Calculated properties

Task: estimate the r2SCAN meta-GGA result for CeRhGa in Pnma.
Answer: logarithmic derivative of the magnetic moment with respect to volume 1.65 and bulk modulus 81.4 GPa

Q: What does r²SCAN+rVV10 give for a SrAl₄O₇(001) [C2/c]/InSb(110) [F4̄3m] junction?
A: The shortest distance across the interface is 2.10 Å and the interfacial dipole is -0.217 eV.

Q: What does phonons alone in PBEsol, with the spins held in order, at 300 K give for U₃P₂S in P3̄m1, No. 164 (remark: relaxed again to a volume 11% smaller than its try's)?
A: The electron mean free path due to electron-phonon scattering at room temperature is 16.0 nm and the ρph(300 K) is 13.29 micro-ohm cm.

Task: estimate the r2SCAN meta-GGA result for AgMg₅ in P4/mmm, No. 123.
Answer: 400–700 nm absorption cross section per volume of a sphere in water in the small-particle limit 5.5 μm²/μm³ and 700–1350 nm absorption cross section per volume of a sphere in water in the small-particle limit 1.5 μm²/μm³

Q: What does r²SCAN with HSE06 band edges give for Zr incorporated on the Tb sublattice in YTbRb₂O₄ in P3̄m1, No. 164 (in the growth regime where the defect forms most readily) (remark: further charges may be stable)?
A: The energy of formation for net charge +1 with the electron chemical potential at the VBM is -3.30 eV and the energy of formation for net charge 0 with the electron chemical potential at the VBM is 1.19 eV.

Task: estimate the r²SCAN with HSE06 band edges result for Al incorporated on the Sn sublattice in Ruddlesden–Popper Sn₂Ba₃O₇ (in the growth regime where the defect forms most readily) (remark: further charges may be stable).
Answer: energy of formation for net charge -1 with the electron chemical potential at the VBM 2.89 eV

Task: estimate the r²SCAN + SOC result for Al₂AuAgO₄ in P6̄m2, No. 187 (remark: The undoped crystal's own electrons and holes change the coefficient by 10 μV/K or more up to 10¹⁸ per cm³ at 600 K and up to 10¹⁹ at 900 K, and the second set's often at heavier doping and lower temperature too. Those values hang on the gap, and on giving electrons and holes the same relaxation time. r2SCAN usually makes a gap too narrow. HSE06 gives these bands a gap of 1.36 eV).
Answer: Seebeck coefficient Sa of the undoped material at 600 K 382 μV/K, Seebeck coefficient Sa of the undoped material at 900 K 280 μV/K, Seebeck coefficient along c at zero doping and T = 600 K -641 μV/K and Seebeck coefficient along c at zero doping and T = 900 K -466 μV/K

Task: estimate the r2SCAN meta-GGA result for IrAcBa₂O₆ in C2/m, No. 12.
Answer: average Bader charge of Ba 1.57 e, average Bader charge of Ac 2.20 e, average Bader charge of Ir 2.07 e and average Bader charge of O -1.24 e